* luzonite AlGa3As4 in P-43m, No. 215: DFT-PBE conventional cell volume 191.1 Å³, number of atoms in the cell 8
* Ru2CoNiAl4 in P4mm, No. 99: DFT (LDA) cell volume V (Z = 1) 97.14 Å³, volume per atom 12.14 Å³
* pre-perovskite PbTiO3: DFT-r2SCAN unit cell volume 588.4 Å³, number of atoms in the cell 40
* NbO2I in P21/m, No. 11: r2SCAN+rVV10 conventional cell volume 154.5 Å³, number of atoms in the cell 8